First-principles data

| Formula | Symmetry | Case | Method | Remark | Result |
|---|---|---|---|---|---|
| Ca2Cu2In | Cmmm, orthorhombic | - | DFT-r2SCAN | - | width of the hyperbolic region 0.00 eV; average imaginary part of the interband relative permittivity (800–2500 nm) 22 |
| NaEuTl2 | Fm-3m | - | DFT-r2SCAN | - | unscreened free-electron (Drude) plasma energy 4.23 eV; lowest volume plasmon energy Ep 10.46 eV; localized surface plasmon resonance quality factor −ε1/ε2 at 633 nm 1.3; solar absorptance of an opaque sample 28 %; VLT (10 nm film) 39 %; average imaginary part of the interband relative permittivity (800–2500 nm) 46 |
| orthorhombic bismuth metasilicate (100) grown on cubic platinum diphosphide (110) | - | - | r²SCAN+rVV10 with HSE06 band edges | - | valence band offset ΔEv (positive if lower in PtP2) -2.13 eV |
| Y3Pd2AuIn3 | P-62m, hexagonal | - | DFT-r2SCAN | - | L* 79; CIELAB red-green coordinate a* -3; b* value 6; C* (CIELAB color) 7 |
| Ba2SrRuO6 | I4/m | -1.5% biaxial strain in the (001) plane, other dimensions held | PBEsol+DMFT | not the ground state | computed VBM–CBM gap 0.00 eV |
| MgNiRhO4 | Imma, orthorhombic | - | r²SCAN+U | - | elastic stiffness constant C44 73.8 GPa; elastic stiffness constant C55 75.0 GPa; elastic stiffness constant C66 33.4 GPa |
| wurtsalt ZnZrN2 | - | interstitial nitrogen, at the chemical potentials of the host's decomposition phases | r²SCAN with HSE06 band edges | further charges may be stable | formation energy ΔEf with the Fermi level at the center of the bandgap 3.20 eV |
| Au3CuAg2 | C2/m, monoclinic | - | WC | - | average DOS within approximately ±0.2 eV of the Fermi level 0.268 states/eV per atom |
| ordered InP0.8Sb0.2 | Imm2, orthorhombic | -2.4% (100) biaxial strain | GFN1-xTB (tight binding) | without LO-TO splitting | highest Γ-point phonon frequency 361 1/cm |
| ThFe4Al8 | I4/mmm, tetragonal | - | DFT-PBEsol | - | a-axis resistivity at room temperature 33 uOhm cm; electrical resistivity along the c axis at room temperature 48 uOhm cm |
| Ba3Sc2O5Se | P4/mmm | holes | HSE06 with spin–orbit coupling | - | maximum PF/τ at room temperature 5.1 ×10¹⁰ W/(m K² s); maximum PF/τ at 600 K 19 ×10¹⁰ W/(m K² s); maximum PF/τ at 900 K 32 ×10¹⁰ W/(m K² s) |
| La5CuTi2O7S5 | Pnma, orthorhombic | - | DFT-r2SCAN | - | mh* (∥ b) 1.3 m_e; hole mass along the a-axis 16 m_e; m*h,∥c 18 m_e |